{"formula": "Cd2Sn2AsP2Sb", "sg": "C2, monoclinic", "xc": "PET-OMAD-S (machine-learned potential)", "unit cell volume [Å³]": 445.0, "number of formula units Z": 2}
{"formula": "Fe3WO6", "sg": "Pa-3, cubic", "xc": "r2SCAN+U", "volume of the unit cell (Z = 8) [Å³]": 1010}
{"formula": "YSc2SbO7", "sg": "Cmcm, orthorhombic", "xc": "r²SCAN", "cell volume [Å³]": 524.5, "number of formula units Z": 4}
{"formula": "RuBe3", "sg": "P63/mmc", "xc": "GGA-PBE", "unit cell volume [Å³]": 74.80, "number of formula units Z": 2}
{"formula": "Sb2TeS2", "sg": "R3m", "xc": "r2SCAN+rVV10", "cell volume V (hexagonal axes) [Å³]": 403.1, "number of formula units Z": 3}
{"formula": "Sr4CaZn", "sg": "P4/mmm, tetragonal", "xc": "r²SCAN", "volume of the unit cell [Å³]": 267.1, "number of atoms in the cell": 6, "volume per atom [Å³]": 44.52}
{"formula": "RhPdNi2Sn2", "sg": "P4mm", "xc": "GGA-PBEsol", "unit cell volume (6 atoms) [Å³]": 91.77}
{"formula": "Ti2Pt2GeSn", "sg": "R3m, rhombohedral", "xc": "r²SCAN", "cell volume (hexagonal axes) [Å³]": 335.8, "number of formula units Z": 3, "volume per atom [Å³]": 18.66}
{"formula": "NbMoCo4", "sg": "F-43m", "xc": "MACE-MPA-0 (machine-learned potential)", "unit cell volume [Å³]": 297.6, "number of atoms in the cell": 24}
{"formula": "Tl2Y2S3O", "sg": "Pm, monoclinic", "xc": "r²SCAN", "cell volume [Å³]": 197.3, "number of formula units Z": 1, "volume per atom [Å³]": 24.67}
{"formula": "Cu2HgSiS4", "sg": "I-42m, tetragonal", "xc": "PET-OMAD-S (machine-learned potential)", "conventional cell volume [Å³]": 299.9, "number of formula units Z": 2}
{"formula": "Pt7Ag", "sg": "Fm-3m, cubic", "xc": "GFN1-xTB (tight binding)", "unit cell volume (32 atoms) [Å³]": 552.4}
{"formula": "1T-PdSe2", "xc": "r²SCAN", "unit-cell volume (Z = 1) [Å³]": 61.53, "volume per atom [Å³]": 20.51}
{"formula": "AcZn2PAs3N", "sg": "Cm, monoclinic", "xc": "GGA-PBEsol", "unit cell volume (16 atoms) [Å³]": 330.2}
{"formula": "LaCu2Al3", "sg": "P6/mmm, hexagonal", "xc": "DFT-LDA", "unit cell volume [Å³]": 101.1, "number of atoms in the cell": 6}
{"formula": "CrAg3Se4", "sg": "P-43m, cubic", "xc": "MACE-MPA-0 (machine-learned potential)", "cell volume V [Å³]": 257.4, "number of formula units Z": 1}
{"formula": "MnFe2In3", "sg": "P4/mmm, tetragonal", "xc": "r²SCAN", "remark": "not the ground state; doubtful: it relaxed to a cell whose proportions differ from the given one's by over 8%", "unit cell volume [Å³]": 103.7, "number of formula units Z": 1, "volume per atom [Å³]": 17.29}
{"formula": "YPd2Pb2", "sg": "I4/mmm", "xc": "r2SCAN-L", "conventional cell volume [Å³]": 241.9, "number of formula units Z": 2, "volume per atom [Å³]": 24.19}
{"formula": "RhCo3", "sg": "P-6m2, hexagonal", "xc": "CHGNet 0.3.0 (machine-learned potential)", "volume of the unit cell [Å³]": 47.83, "number of formula units Z": 1, "volume per atom [Å³]": 11.96}
{"formula": "La2MgSiO6", "sg": "R-3, rhombohedral", "xc": "r²SCAN", "unit cell volume (hexagonal axes) [Å³]": 331.8, "number of formula units Z": 3, "volume per atom [Å³]": 11.06}
{"formula": "Zr10AlPb6Sn", "sg": "P-31m", "xc": "MACE-MPA-0 (machine-learned potential)", "unit cell volume (Z = 1) [Å³]": 413.1}
{"formula": "La2Pt2Pb", "sg": "P4/mbm, tetragonal", "xc": "r2SCAN+rVV10", "unit cell volume (10 atoms) [Å³]": 248.6}
{"formula": "Ge2Bi2O5", "sg": "P-3m1", "xc": "rVV10", "volume of the conventional unit cell [Å³]": 142.5, "number of atoms in the cell": 9}
{"formula": "CsRb3Pd2Te4", "sg": "C2, monoclinic", "xc": "vdW-DF-C09", "unit cell volume [Å³]": 694.1, "number of formula units Z": 2}